Simulation summary

At the r2SCAN level, Sr$_3$AtO$_7$ (space group #8) shows an electron mass (at 18° from the normal to the ab plane) of 0.50 m_e, an electron mass (along b) of 0.67 m_e and an electron mass (at 18° from a) of 0.78 m_e.

According to r2SCAN, TlInCr$_2$O$_8$ (space group #164) has an electron mass (in the ab plane) of 4.5 m_e and an electron mass (along c) of 11 m_e.

At the r2SCAN level, SbO(AsO$_4$) (space group #15) shows an electron mass (normal to the ab plane) of 0.41 m_e, an electron mass (along b) of 0.45 m_e and an electron mass (along a) of 0.49 m_e.

At the r2SCAN level, Li2Mg2TeO6 (space group C2/m) shows an electron mass (along b) of 0.53 m_e, an electron mass (at 5° from a) of 0.57 m_e and an electron mass (at 5° from the normal to the ab plane) of 0.72 m_e.